Computed values

Compound & Space group & Functional & Result \\
\hline
Ti$_{3}$TaNb$_{2}$GeSi$_{2}$ & Cm & PBEsol & volume of the unit cell 564.5 Å³; number of atoms in the cell 36; volume per atom 15.68 Å³ \\
PbCaHf$_{2}$O$_{6}$ & P4/mmm & PBEsol & unit-cell volume (10 atoms) 136.0 Å³ \\
HgAu2(CN)4 & C2/m & r2SCAN+rVV10 & cell volume (22 atoms) 381.3 Å³; volume per atom 17.33 Å³ \\
Zn2GaMg & P-1 & r2SCAN+D3(BJ) & unit cell volume (4 atoms) 64.40 Å³ \\
Cs$_{2}$TiBrICl$_{4}$ & I4mm & LDA & cell volume V (18 atoms) 526.2 Å³ \\
FeNi$_{2}$O$_{4}$ & Fd$\bar{3}$m & r²SCAN & unit cell volume 535.4 Å³; number of atoms in the cell 56 \\
NiRuTaO6 & Cmmm & HSE06 & unit cell volume 389.5 Å³; number of formula units Z 4; volume per atom 10.82 Å³ \\
Mn$_{4}$Pd$_{3}$Zn & Pmmm & r²SCAN & unit cell volume (8 atoms) 117.0 Å³ \\
Cs$_{3}$Hg$_{2}$Cl$_{7}$ & I4/mmm & r2SCAN+rVV10 & conventional cell volume (24 atoms) 765.1 Å³ \\
K$_{2}$OsO$_{2}$BrCl$_{3}$ & Fmm2 & r²SCAN & unit cell volume (Z = 4) 886.9 Å³; volume per atom 24.64 Å³ \\
RhPtAl$_{2}$ & Cmmm & PBEsol & cell volume V 109.9 Å³; number of atoms in the cell 8 \\
GaAlSi2Se2 & R-3m & r2SCAN+rVV10 & unit cell volume (hexagonal axes) 839.2 Å³; number of formula units Z 6 \\